Simulation summary

| Compound | Space group | System | Theory | Remark | Result |
|---|---|---|---|---|---|
| Cu3NbSeTe3 | R3m, No. 160 | hole-type charge carriers | HSE06 + spin-orbit coupling | - | absolute Seebeck coefficient S(T = 600 K) at doping level N = 1e+18 cm⁻³ 477 μV/K; absolute Seebeck coefficient S(T = 600 K) at doping level N = 1e+19 cm⁻³ 283 μV/K; absolute Seebeck coefficient S(T = 600 K) at doping level N = 1e+20 cm⁻³ 126 μV/K; absolute Seebeck coefficient S(T = 600 K) at doping level N = 1e+21 cm⁻³ 72 μV/K |
| As2BaGaLiO5Sc2Sr2 | I-4m2, No. 119 | light: sun, lifetime: 1, gap: HSE06, bands: semilocal | a photovoltaic cell's simulation (drift-diffusion, with HSE06's gap and AMSET on r²SCAN's bands) | - | photovoltaic efficiency η in sunlight 16.3 %; open-circuit voltage (V_OC) in sunlight 0.99 V; short-circuit responsivity under the solar spectrum 205 mA/W; fill factor (FF) under sunlight 80 % |
| ScNi4Ga | Cmmm | - | r2SCAN | - | elastic stiffness C44 53.3 GPa; elastic stiffness C55 91.4 GPa; elastic stiffness C66 70.7 GPa |
| Ca2GaN2Tl | P4mm, No. 99 | - | LDA | doubtful: the k-mesh, or the interpolation on it, may be too coarse | N(E) within ~0.2 eV of E_F 0.132 states/eV per atom |
| BaMg2O8P2 | P-3, No. 147 | - | r2SCAN | - | E_f -2.9 eV atom⁻¹ |
| NiOZr3 | Cmcm, No. 63 | - | r2SCAN | - | average Zr vibrational frequency ω_av 164 cm-1; average Ni vibrational frequency ω_av 150 cm-1; average O vibrational frequency ω_av 382 cm-1 |
| Sr3RuO6 | P1 | - | r2SCAN | - | average partial charge on strontium by Bader partitioning 1.61 e; average partial charge on ruthenium by Bader partitioning 2.24 e; average partial charge on oxygen by Bader partitioning -1.18 e |
| CaGaLaMg | F-43m, No. 216 | - | r2SCAN | - | volume-normalised absorption cross-section of a small spherical particle in water over 400–700 nm 20 μm²/μm³; volume-normalised absorption cross-section of a small spherical particle in water over 700–1350 nm 5.4 μm²/μm³ |
| CsF5Pb2 | I4/mmm, No. 139 | - | r²SCAN+rVV10 | - | CBM effective mass 0.43 m0 |
| Bi2O3 | P-3m1, No. 164 | - | r²SCAN shifted to the HSE06 gap + spin-orbit coupling | - | calculated blueshift of the absorption onset from the bandgap 0.48 eV; direct absorption edge (α = 10 μm⁻¹) 2.61 eV; direct absorption coefficient at 589 nm 0.00 per μm; η_max of an ideal 0.5 μm thick solar cell (direct transitions only) 14.1 % |
| (100)-oriented MoNZr surface | P4/nmm, No. 129 | 6.4 Å thick | LDA | - | calculated E_gap 0.0 eV |
| Ba2Cu3Ge4Zn | P-4m2, No. 115 | - | r2SCAN | - | E_f -0.3 eV atom⁻¹ |
| ordered Cd0.75Zn0.25Se | P-43m, No. 215 | 300 K | r²SCAN+rVV10 | - | cubic anharmonic force as a percentage of the harmonic force at classical thermal displacements 23; 100 × τ_4ph⁻¹/τ_total⁻¹ for heat-carrying modes 28; coherence contribution to lattice thermal conductivity in percent 3 |
| CsKSSe2Si | C2/m, No. 12 | - | HSE06 | - | calculated smallest valence-to-conduction band separation at the same k-point 3.48 eV; calculated electronic band gap E_g with SOC included 3.44 eV |
| N3ReZn | R3c, No. 161 | - | r2SCAN | - | compression modulus 174 GPa |
| GaMgPd4Sc2 | P4/mmm, No. 123 | - | r2SCAN | - | magnitude of the Pd quadrupole coupling constant 36.9 MHz; highest nuclear quadrupole resonance frequency of palladium 10.3 MHz; V_zz(Ga) 0.47 ×10²¹ V/m²; η of the EFG at Ga 0.00; magnitude of the Ga quadrupole coupling constant 1.95 MHz; highest nuclear quadrupole resonance frequency of gallium 0.973 MHz |
| MoRuTi2 | Fm-3m, No. 225 | - | HSE06 | - | N(E) within ~0.2 eV of E_F 0.801 states/eV per atom; average band velocity magnitude at E_F 5.430 10⁵ m/s |
| Fm-3m ZrN(100) on Pm-3m ErMg(100) | - | - | r²SCAN+rVV10 | - | interfacial work of separation 2.14 J m⁻²; minimum distance across the interface d_min 2.35 Å; contact potential -0.90 eV |
| AgInTe1.25S0.75 | I-42d | random alloy | r²SCAN+rVV10 | - | average silver–tellurium nearest-neighbour (NN) separation 2.79 Å; average silver–sulfur nearest-neighbour (NN) separation 2.56 Å; average indium–tellurium nearest-neighbour (NN) separation 2.79 Å; average indium–sulfur nearest-neighbour (NN) separation 2.51 Å |
| LaO9Ta3 | Pnma, No. 62 | titanium substitutional on tantalum (Ti_{Ta}), Wyckoff site 4a, (x, y, z) = (0, 0, 0), atomic chemical potentials minimizing the defect formation energy | r²SCAN with HSE06 band edges | further charges may be stable | defect formation energy of the -1 charge state for E_F at the valence band edge 2.37 eV; defect formation energy of the -2 charge state for E_F at the valence band edge 6.34 eV |
| EuMg5Sb4 | P-3m1, No. 164 | - | r²SCAN+rVV10 | - | mean Bader basin volume V_Bader of Eu 22.2 Å^3; mean Bader basin volume V_Bader of Mg 7.6 Å^3; mean Bader basin volume V_Bader of Sb 53.7 Å^3 |
| GeO8Si2Ti | Immm, No. 71 | -1.6% (001) biaxial strain | r²SCAN+D3(BJ) | - | elastic strain energy 12.17 meV/atom; avg. in-plane stress (+ = tension) -14.40 GPa |
| (110)-oriented Co4Nb4Si7 surface | I4/mmm, No. 139 | outermost layer 2 Si, subsurface Nb | r2SCAN | - | workfunction 4.8 eV |
| S3Sb2 | P-1, No. 2 | tin substitutional on antimony (Sn_{Sb}), crystallographic site 2i, (x, y, z) = (0.39, 0.37, 0.83) | HSE06 | further charges may be stable | transition level (+/−) above E_v 0.96 eV; transition level (+/−) below E_c 1.48 eV |
| CrCm6Ge2S14 | P1, No. 1 | - | r2SCAN | - | E_f -1.7 eV atom⁻¹ |
| AsTe4Ti | C2/m, No. 12 | - | r²SCAN+rVV10 | - | Im ε_inter at ħω = 0.5 eV 35; Im ε_inter at ħω = 0.75 eV 24; Im ε_inter at ħω = 1 eV 30; Im ε_inter at ħω = 1.25 eV 24; Im ε_inter at ħω = 1.5 eV 20; Im ε_inter at ħω = 2 eV 14 |
| Ag(C4H4N2)(NO2) | C2/c, No. 15 | - | r²SCAN+rVV10 | - | distance to the convex hull 469 meV/atom; cohesive energy of the solid 4.56 eV atom⁻¹; crystallographic density D_x 2.72 g cm⁻³ |
| BaMg2Ni | Cmcm | - | r2SCAN | - | plasma frequency ω_p 3.51 eV; Fermi velocity v_F (rms) 4.26 ×10⁵ m/s; ρ_0λ product 18.9 ×10⁻¹⁶ Ω m²; lowest free-carrier plasma energy 2.75 eV; largest principal plasma frequency 3.86 eV; resistivity scaling figure of merit ρλ for the best axis 15.2 ×10⁻¹⁶ Ω m² |
| AlGaSrTe4 | P4/nbm, No. 125 | CB electrons | r²SCAN + spin-orbit coupling | - | maximum S²σ/τ at 300 K for abs(S) ≥ 100 μV/K 2.1 ×10¹⁰ W/(m K² s); maximum S²σ/τ at 600 K for abs(S) ≥ 100 μV/K 5.8 ×10¹⁰ W/(m K² s); maximum S²σ/τ at 900 K for abs(S) ≥ 100 μV/K 16 ×10¹⁰ W/(m K² s) |
| ordered Ta0.5Nb0.5VGe0.5Si0.5 | Pm, No. 6 | - | PET-OMat-S (machine-learned potential) | - | volume per atom 15 Å3/atom |
| ML SnS2 on an AuAl2 (111) electrode | - | - | r²SCAN+rVV10 with HSE06 band edges | the sheet didn't stay whole; this method failed a lab check: a barrier's change between two contacts, against spectra | n-type Schottky barrier height 0.368 eV; p-type Schottky barrier height 2.10 eV |
| (201)-oriented Ho2InPd2 surface | P4/mbm, No. 127 | outermost layer Pd, subsurface Ho | r2SCAN | - | out-of-plane displacement of outer palladium atoms (positive away from the slab centre) -0.19 Å |